First-principles data

r2SCAN meta-GGA run on cubic Sb2O3 in Fd-3m finished: unit cell volume = 1445 Å³, number of atoms in the cell = 80
EAM (force field) run on rhombohedral Ag in R-3m finished: unit cell volume (hexagonal axes) = 154.6 Å³, number of atoms in the cell = 9
r2SCAN meta-GGA run on Sr2Ga3Si4 in C2/m finished: unit cell volume (36 atoms) = 823.7 Å³, volume per atom = 22.88 Å³
r2SCAN+D3(BJ) run on monoclinic InAlS3 in C2/m finished: unit cell volume (Z = 4) = 462.6 Å³
MACE-MPA-0 (machine-learned potential) run on Ti2FeCoO6 in R3 finished: unit cell volume (hexagonal axes) = 326.1 Å³, number of atoms in the cell = 30
DFT (PBEsol) run on monoclinic Ba2Ca2Ag3AuBi4 in Cm finished: unit cell volume = 684.4 Å³, number of atoms in the cell = 24
r2SCAN meta-GGA run on Ba2CdUO6 in Fm-3m finished: unit cell volume (40 atoms) = 647.6 Å³, volume per atom = 16.19 Å³
r2SCAN+rVV10 run on Ba3AsI3 perovskite finished: unit cell volume = 320.7 Å³, number of atoms in the cell = 7, volume per atom = 45.82 Å³
GFN1-xTB (tight binding) run on monoclinic ZrTi7N8 in C2/m finished: unit cell volume = 294.5 Å³, number of formula units Z = 2
PET-OMat-S (machine-learned potential) run on tetragonal SiPb in I-4m2 finished: unit cell volume (4 atoms) = 98.13 Å³
MACE-MPA-0 (machine-learned potential) run on orthorhombic SnSiO4 in C2221 finished: unit cell volume = 430.2 Å³, number of formula units Z = 4
HSE06 hybrid DFT run on trigonal HfMn2Pt9 in P-3m1 (remark: doubtful) finished: unit cell volume = 185.0 Å³, number of formula units Z = 1
MACE-MPA-0 (machine-learned potential) run on rhombohedral Na2ScO6Cl in R-3 finished: unit cell volume (hexagonal axes, Z = 3) = 331.7 Å³
HSE06 hybrid DFT run on Ca2Bi2O5 in P-1 finished: unit cell volume (54 atoms) = 912.1 Å³
r2SCAN meta-GGA run on V5TcSi2 in P-4m2 finished: unit cell volume = 102.4 Å³, number of formula units Z = 1
DFT (PBEsol) run on MgAg3ZnGa in P21/m finished: unit cell volume = 199.3 Å³, number of atoms in the cell = 12, volume per atom = 16.61 Å³